DFT results

We ran r2SCAN+rVV10 on amorphous La0.46Si0.35Ti0.19O1.77 (remark: a learned potential made the glass) and found that its mean Born charge of La is 4.16 e, its mean Born charge of O is -2.17 e, its mean Born charge of Si is 3.28 e and its mean Born charge of Ti is 4.16 e.
When ordered MnI0.5Br1.5 (P-3m1, #164) is calculated with r2SCAN+U+rVV10, the magnetic moment per atom is 0.00 μ_B/atom.
We ran r²SCAN on La3SnZn2 (P-3m1, #164) and found that its hyperbolic bandwidth is 0.00 eV and its ⟨ε2^inter⟩ (800–2500 nm) is 37.
We ran r2SCAN+rVV10 on GeIrY (Pnma, #62) and found that its bulk modulus is 149 GPa.
We ran r²SCAN on YScTeO6 (P-31c) and found that its Vzz at the Y nucleus is -0.67 ×10²¹ V/m², its yttrium electric field gradient (EFG) asymmetry parameter is 0.00, its Vzz at the Sc nucleus is 2.94 ×10²¹ V/m², its scandium electric field gradient (EFG) asymmetry parameter is 0.00, its absolute value of eQV_zz/h at the scandium nucleus is 15.6 MHz and its maximum scandium nuclear quadrupole resonance (NQR) frequency is 3.35 MHz.
When Hf3La4O12 (P-1, #2) is calculated with r2SCAN with spin–orbit coupling, the r2SCAN gap with SOC is 4.19 eV.
When the 4f core orbital of platinum in hexagonal Pt2Si (reference: platinum, in space group 225) is calculated with r²SCAN, the EB referred to the Fermi level is 72.04 eV, the BE shift is 0.97 eV, the initial-state contribution to the binding energy shift is 0.25 eV and the relaxation contribution to the binding energy shift is 0.72 eV.
When CuKO2 (Immm, #71) (temperature: 300) is calculated with Boltzmann equation in r2SCAN+U, the orientation-averaged phonon thermal conductivity at room temperature from r²SCAN+U Boltzmann transport calculations is 5.92 W/(m·K), the smallest eigenvalue of the κ_lat tensor (r2SCAN+U, T = 300 K) is 2.07 W/(m·K), the κL,max/κL,min (r2SCAN+U, 300 K) is 6.1, the mean relative phonon linewidth at room temperature (r2SCAN+U) is 2.6 % and the κC/(κP + κC) at room temperature (r2SCAN+U phonon BTE) is 4.34 %.
When Au3F12Y (R-3c, #167) is calculated with HSE06, the calculated band-gap energy is 4.30 eV.
When Sr3Pt4Zn4 (Immm) is calculated with r²SCAN, the average atomic basin volume of strontium from Bader analysis is 18.7 Å3, the average atomic basin volume of platinum from Bader analysis is 29.3 Å3 and the average atomic basin volume of zinc from Bader analysis is 16.7 Å3.
When K2NaO3Tl (P2_1/c, #14) is calculated with r²SCAN, the elastic modulus c44 is 22.4 GPa, the elastic modulus c55 is 15.8 GPa, the elastic modulus c66 is 20.6 GPa, the elastic modulus c15 is -6.0 GPa, the elastic modulus c25 is -1.6 GPa and the elastic modulus c35 is 2.2 GPa.
We ran r²SCAN on Cu2Ga4La3 (C2/m, #12) and found that its volume per atom is 22.6 Å^3/atom.
When SSb2Se2 (Pnma, #62) is calculated with r2SCAN+rVV10, the bulk modulus is 25 GPa.
When Al2CS (P-3m1, #164) is calculated with HSE06, the calculated direct gap Eg^dir is 4.03 eV.
We ran r²SCAN on AlB4CrFe2 (Pmmm, #47) and found that its maximum sphere-projected spin moment is 1.64 Bohr magnetons.
When C16H14O2S (P-1, #2) is calculated with r2SCAN+rVV10, the electron band mass is 9.90 m_0.